Calculated properties

| Formula | Symmetry | Case | Method | Result |
|---|---|---|---|---|
| Ba2MoCrO6 | Fm-3m | Nb substituting for Mo, 1 in 4 | PBEsol+DMFT | largest persistent d-electron local moment in the paramagnet 2.819 μB; maximum instantaneous local moment of a d shell 2.990 μB |
| monoclinic Al2CrN3 | C2/m, #12 | in the unit cell of Sc2CrN3 | PBEsol+DMFT | largest persistent d-electron local moment in the paramagnet 2.979 μB; maximum instantaneous local moment of a d shell 3.158 μB |
| NbFe4Rh | F-43m | - | PBEsol+DMFT | largest persistent d-electron local moment in the paramagnet 1.130 μB; maximum instantaneous local moment of a d shell 2.062 μB |
| Heusler ZrCo2Al | - | - | PBEsol+DMFT | largest persistent d-electron local moment in the paramagnet 0.389 μB; maximum instantaneous local moment of a d shell 1.432 μB; quasiparticle mass renormalization 1.737 |
| tetragonal Fe2CoSnN | P4/mmm, #123 | Co(Sn)⁰, simulation box of 30 atoms | PBEsol+DMFT | largest persistent d-electron local moment in the paramagnet 1.599 μB; maximum instantaneous local moment of a d shell 2.123 μB |
| Fe3Si | Fm-3m | -1.2% uniaxial strain along [110] | PBEsol+DMFT | largest persistent d-electron local moment in the paramagnet 2.349 μB; maximum instantaneous local moment of a d shell 2.614 μB |
| tetragonal holmium nickel borocarbide | I4/mmm, #139 | - | PBEsol+DMFT | largest persistent d-electron local moment in the paramagnet 0.063 μB; maximum instantaneous local moment of a d shell 1.044 μB; quasiparticle mass renormalization 1.155 |
| tetragonal FeMn4 | I4/m, #87 | - | PBEsol+DMFT | largest persistent d-electron local moment in the paramagnet 0.715 μB; maximum instantaneous local moment of a d shell 2.162 μB; quasiparticle mass renormalization 1.887 |
| rhombohedral CsTcF6 | R-3m, #166 | - | PBEsol+DMFT | largest persistent d-electron local moment in the paramagnet 1.814 μB; maximum instantaneous local moment of a d shell 2.158 μB |
| tetragonal MgMnCu2S4 | I-42m, #121 | In(Cu), 1 out of 8 | PBEsol+DMFT | largest persistent d-electron local moment in the paramagnet 3.775 μB; maximum instantaneous local moment of a d shell 3.940 μB |
| trigonal Mn2Ru3Zn | P-3m1, #164 | - | PBEsol+DMFT | largest persistent d-electron local moment in the paramagnet 3.011 μB; maximum instantaneous local moment of a d shell 3.321 μB |
| V2GaO6 | C2/m | - | PBEsol+DMFT | largest persistent d-electron local moment in the paramagnet 0.394 μB; maximum instantaneous local moment of a d shell 1.494 μB; quasiparticle mass renormalization 1.615 |
| tetragonal TiAgZnIn | P4mm, #99 | - | PBEsol+DMFT | largest persistent d-electron local moment in the paramagnet 0.453 μB; maximum instantaneous local moment of a d shell 1.741 μB; quasiparticle mass renormalization 1.377 |
| Ni2Sn2Al | P-3m1 | - | PBEsol+DMFT | largest persistent d-electron local moment in the paramagnet 0.047 μB; maximum instantaneous local moment of a d shell 0.931 μB; quasiparticle mass renormalization 1.120 |
| tetragonal CaWMnP2 | I-4m2, #119 | -1% axial strain in the [100] direction | PBEsol+DMFT | largest persistent d-electron local moment in the paramagnet 2.209 μB; maximum instantaneous local moment of a d shell 2.704 μB |
| cubic NbIr2Al | Fm-3m, #225 | - | PBEsol+DMFT | largest persistent d-electron local moment in the paramagnet 0.177 μB; maximum instantaneous local moment of a d shell 1.672 μB; quasiparticle mass renormalization 1.045 |
| trigonal Ba3CaFe2O9 | P-3m1, #164 | Ni(Fe), 1 out of 6 | PBEsol+DMFT | largest persistent d-electron local moment in the paramagnet 2.879 μB; maximum instantaneous local moment of a d shell 3.147 μB |
| rhombohedral Co3Sn2Se2 | R-3m, #166 | Pb(Sn) (8-fold site), 1 out of 8 | PBEsol+DMFT | largest persistent d-electron local moment in the paramagnet 0.255 μB; maximum instantaneous local moment of a d shell 1.396 μB |
| ZrNbC2 | P-6m2 | at 5 GPa | PBEsol+DMFT | largest persistent d-electron local moment in the paramagnet 0.060 μB; maximum instantaneous local moment of a d shell 1.654 μB; quasiparticle mass renormalization 1.031 |
| cubic lithium hexahydridoplatinate(IV) | Fm-3m, #225 | Fe(Pt), 1 out of 8 | PBEsol+DMFT | largest persistent d-electron local moment in the paramagnet 2.150 μB; maximum instantaneous local moment of a d shell 2.377 μB |
| orthorhombic LaYMnRh2 | Pmmm, #47 | - | PBEsol+DMFT | largest persistent d-electron local moment in the paramagnet 3.898 μB; maximum instantaneous local moment of a d shell 4.002 μB |
| orthorhombic Ti2TaMoCo12 | Fmm2, #42 | under 2.5 GPa | PBEsol+DMFT | largest persistent d-electron local moment in the paramagnet 0.323 μB; maximum instantaneous local moment of a d shell 1.762 μB; quasiparticle mass renormalization 1.539 |
| NbMn2Ga | Fm-3m | on the lattice of MoMn2Ga | PBEsol+DMFT | largest persistent d-electron local moment in the paramagnet 1.518 μB; maximum instantaneous local moment of a d shell 2.466 μB; quasiparticle mass renormalization 2.944 |
| Heusler-type trimanganese silicide | - | Cr(Si), 1 out of 8 | PBEsol+DMFT | largest persistent d-electron local moment in the paramagnet 3.111 μB; maximum instantaneous local moment of a d shell 3.378 μB |